| Formula | Space group | Functional | Result | experiment |
|---|---|---|---|---|
| CsSb$_{2}$F$_{7}$ | No. 15 | r2SCAN meta-GGA | strongest Raman line 572 cm-1; strongest Raman line percent of area 39; strongest Raman line efficiency 84 ×10⁻⁹ per cm per sr; total Raman efficiency 210 ×10⁻⁹ per cm per sr; mean electronic permittivity 2.48 | - |
| potassium tetrabromopalladate | No. 139 | MACE-MPA-0 (machine-learned potential) | energy of formation -1.3 eV per atom | K2PdBr4 (P4/mmm): formation enthalpy = -938.1 kJ/mol (298 K) |
| MnNi2AgN | No. 123 | r2SCAN meta-GGA | field gradient Vzz (Mn) -10.4 ×10²¹ V/m²; field gradient's asymmetry (Mn) 0.00; quadrupole coupling size (Mn) 83.3 MHz; highest NQR line (Mn) 25.0 MHz; field gradient Vzz (Ni) 3.30 ×10²¹ V/m²; field gradient's asymmetry (Ni) 0.95 | - |
| Bi$_{2}$O$_{2}$(BO$_{3}$) | No. 36 | r2SCAN meta-GGA | mean ε2 of the transitions between bands from 800 to 2500 nm 4.9; mean absorption of a small sphere in water from 700 to 1350 nm 13.6 μm² per μm³; mean absorption of a small sphere in water from 400 to 700 nm 9.2 μm² per μm³ | - |
| Mg$_{2}$ZnWO$_{6}$ | No. 146 | r2SCAN meta-GGA | bulk modulus 150 GPa | - |
| BiCd2HfO6 | R3 | r2SCAN meta-GGA | nearest neighbours (Hf–O) 2.05 Å; nearest neighbours (Bi–O) 2.20 Å; nearest neighbours (Cd–O) 2.21 Å | - |
| Ga$_{3}$Al$_{2}$PAs$_{4}$ | No. 160 | r2SCAN meta-GGA | volume 22 Å³ per atom | - |
| La$_{5}$LuIn$_{2}$N$_{2}$ | No. 139 | SevenNet-0 (machine-learned potential) | lowest optical phonon at the zone centre (negative if imaginary) -25.27 cm⁻¹ | - |